formula  space group  case  theory  remark  result
glassy InSnZnWOx (In:Sn:Zn:W = 40:23:23:14)  -  -  r2SCAN+rVV10  a learned potential made the glass  minimum thermal conductivity at 300 K (Cahill-Pohl model) 0.83 W m-1 K-1; Cahill–Pohl κ_min in the high-temperature limit 0.91 W m-1 K-1; vL 4.57 km/s; shear-wave velocity VS 2.29 km/s
KLi₂Pu₂O₇  C2/m  -  r²SCAN  -  energy separation to the next valence band of the same spin 0.01 eV
SrHfO3  Imma  holes  HSE06 + spin-orbit coupling  -  S at carrier concentration 1e+18 cm⁻³ and T = 600 K 826 uV/K; S at carrier concentration 1e+19 cm⁻³ and T = 600 K 628 uV/K; S at carrier concentration 1e+20 cm⁻³ and T = 600 K 430 uV/K; S at carrier concentration 1e+21 cm⁻³ and T = 600 K 240 uV/K
Cu₃SF₂  Imm2  -  r²SCAN  -  Cu 3d PDOS at EF (states/eV/Cu atom) 0.38; S 3p PDOS at EF (states/eV/S atom) 0.50; F 2p PDOS at EF (states/eV/F atom) 0.086
TlC₃ON₃  C2/c  -  r2SCAN shifted to the HSE06 gap  -  threshold energy for direct absorption of 1 per micrometer 2.88 eV; theoretical optical absorption onset relative to Eg 0.02 eV; threshold energy for direct absorption of 10 per micrometer 4.09 eV; α_dir(589 nm) 0.00 per μm; maximum theoretical PV efficiency for a 0.5-micrometer-thick absorber (direct absorption only) 5.4 %
AgInGeTe₄  I4̄  -  HSE06 + spin-orbit coupling  -  σaa/τ at zero doping and T = 600 K 8.6e-05 ×10¹⁸ per Ω m s; σaa/τ at zero doping and T = 900 K 0.0065 ×10¹⁸ per Ω m s; σcc/τ at zero doping and T = 600 K 9.5e-05 ×10¹⁸ per Ω m s; σcc/τ at zero doping and T = 900 K 0.0070 ×10¹⁸ per Ω m s
diamond-cubic Ge  -  indium–fluorine defect pair (In_Ge–Fᵢ)  HSE  -  transition level ε(0/2−) measured from the VBM 0.56 eV; transition level ε(0/2−) measured down from the CBM 0.19 eV
Nb₄AsP₃  Cm  arsenic-site antimony (SbAs) (site 1 of 2), sublattice concentration 1/4  HISS  doubtful: the average over energy may be far from the value at the Fermi level itself, and can even change the other way  mean density of states in a window of roughly ±0.4 eV centred on EF 0.146 states/eV per atom